First-principles data

Formula, Space group, System, Method, Remark, Result
Ba₂NiGe₃, No. 69, -, r2SCAN, -, C11 112 GPa; C12 24.3 GPa; C13 37.5 GPa; C22 91.9 GPa; C23 21.6 GPa; C33 112 GPa
CsTl₂PuCl₆, No. 14, -, r2SCAN+U, -, magnetic moment 0.5 μ_B/atom
BaIr, No. 166, external pressure of 2 GPa, HSE06, -, calculated Eg 0.0 eV
Rb₂CuTaSe₄, No. 70, "rubidium-site barium, in the growth limit that most favours this defect", r2SCAN+rVV10 with HSE06 band edges, further charges may be stable, formation energy with the Fermi level at midgap 0.61 eV
"film of fluorite-type HgF₂(111) on β-ZrMo₂O₈(201̄), fit 2", -, -, r2SCAN+rVV10, -, work of separation per unit area 1.30 J/m2; shortest nearest-neighbor distance across the interface 2.01 angstrom; interface dipole potential -1.18 eV
YNb₃S₆, No. 193, -, r2SCAN, -, αe 0.283; electron polaron binding energy 7.4 meV; effective mass of the electron polaron 0.53 m₀; Fröhlich electron-phonon coupling parameter for holes 0.281; polaron binding energy for holes 7.4 meV; hole-polaron mass m_pol 0.52 m₀
NaCaSb, No. 216, -, PBEsol, without LO-TO splitting, highest optical phonon frequency at Γ 174 1/cm
film of tetragonal YSi₂(001) on bcc W(100), -, -, r2SCAN+rVV10, -, work of separation per unit area 4.74 J/m2; shortest nearest-neighbor distance across the interface 2.46 angstrom; Φ(YSi₂) − Φ(W) 0.0669 eV
La₆CS₅, No. 12, -, r2SCAN, -, shear modulus 46.5 GPa; Young's modulus E 118 GPa; Poisson ratio (ν) 0.27; mass density 5.58 g/cc; inverse volume compressibility 83.8 GPa; universal anisotropy index A^U 1.2
Sc₄InC₂Bi, No. 187, -, r2SCAN, -, total DOS at the Fermi energy calculated with SOC 0.40 per eV per atom
Rh2ZrSb, P63/mmc, -, r2SCAN, -, shortest Rh–Sb bond length 2.63 angstrom; shortest Rh–Zr bond length 2.88 angstrom
MnSnWO6, P-31c, -, r2SCAN+U, -, conduction-band density-of-states effective mass 1.8 m₀; effective DOS Nc (T = 300 K) 6e+19 cm^-3; gap to the next-higher conduction band in the same spin channel 0.06 eV; mh* 3.2 m₀; valence band DOS mass 6.6 m₀; Nv at 300 K 4.2e+20 cm^-3
L12 VRh₃(100) on top of cubic PbTiO₃(100), -, -, r2SCAN+rVV10 with HSE06 band edges, this method failed a lab check: a barrier's change between two metals on one substrate, Schottky barrier to the conduction band 0.30 eV; Schottky barrier to the valence band 2.40 eV
TiSnSSe₃, No. 8, -, rVV10, -, ΔHf -0.7 eV atom⁻¹
Sr₂Zn₃, No. 63, -, r2SCAN, -, C44 12.4 GPa; C55 17.4 GPa; C66 16.7 GPa
CaPtGe₂, No. 71, p-type carriers, HSE06 with spin–orbit coupling, -, absolute Seebeck coefficient S(T = 300 K) at doping level N = 1e+18 cm⁻³ -3 μV/K; absolute Seebeck coefficient S(T = 300 K) at doping level N = 1e+19 cm⁻³ -3 μV/K; absolute Seebeck coefficient S(T = 300 K) at doping level N = 1e+20 cm⁻³ -4 μV/K; absolute Seebeck coefficient S(T = 300 K) at doping level N = 1e+21 cm⁻³ -6 μV/K
TiAl3, I4/mmm, -, r2SCAN, -, average linear coefficient of thermal expansion (CTE) at 1000 K 11.9 ppm/K; average linear coefficient of thermal expansion (CTE) at 1300 K 12.0 ppm/K
RbGeVTe₃, No. 11, -, HSE06, -, calculated Eg 0.4 eV
CrVI₆, No. 15, -, r2SCAN with spin–orbit coupling, -, orbital moment μL of Cr for b-axis magnetisation 0.051 μ_B
ordered Mn₂Se₂.₅S₀.₅, No. 12, -, r2SCAN, -, Vzz at the S nucleus 1.38 ×10²¹ V/m²; (Vxx − Vyy)/Vzz at the S site 0.61; magnitude of CQ(S) 2.31 MHz; highest S NQR frequency 1.22 MHz
RaAmO3, R-3c, -, r2SCAN, -, electron effective mass 3.10 m₀
Rb₂GeF₄Br₂, No. 139, -, PBEsol, -, calculated Eg 3.8 eV
La5InGa2, I4/mcm, -, r2SCAN, -, mass density 6.25 g/cc
LaYZn₂Ga₂, No. 156, -, r2SCAN, -, mean Bader effective charge QB of La 1.39 e; mean Bader effective charge QB of Y 1.62 e; mean Bader effective charge QB of Zn -0.55 e; mean Bader effective charge QB of Ga -0.95 e
Ba₃Al₂P₄, No. 62, -, r2SCAN with spin–orbit coupling, -, spin splitting ΔEVB 0.00 meV; coefficient α of the SOC-induced valence-band spin splitting 0.00 eV Å; spin splitting ΔCB 0.00 meV; coefficient α of the linear-in-k spin splitting in the conduction band 0.00 eV Å
Ba₂ZrIrO₆, No. 225, -, r2SCAN, -, density of states at the Fermi level 0.36 per eV per atom
Lu₂Sc₃AgSe₈, No. 160, -, MACE-MPA-0 (machine-learned potential), without LO-TO splitting, highest optical phonon frequency at Γ 263 1/cm
NiCuAl₄, No. 12, -, r2SCAN, -, ΔHf -0.2 eV atom⁻¹
BaPtPuS3, Cmcm, -, r2SCAN, -, 5p orbital population per Ba atom (occupied states) 6.0; band center ε_5p − E_VBM of occupied Ba states -13.25 eV; 5d orbital population per Pt atom (occupied states) 8.8; band center ε_5d − E_VBM of occupied Pt states -2.93 eV; 6d orbital population per Pu atom (occupied states) 2.5; 5f orbital population per Pu atom (occupied states) 5.2
Pt₃P₂, No. 15, -, r2SCAN, -, reflectivity (450 nm) 52 %; reflectivity (550 nm) 55 %; reflectivity (633 nm) 54 %; reflectivity (650 nm) 54 %
RbInBiH, No. 160, "bismuth-site tellurium, on 1 of 8 sublattice sites", LDA, doubtful, total magnetic moment per cell 0.001 μ_B; maximum local spin moment 0.000 μ_B
CsY2TlSe4, P-6m2, -0.5% uniaxial strain along [0001], PBEsol, -, V/N 29 Å³ per atom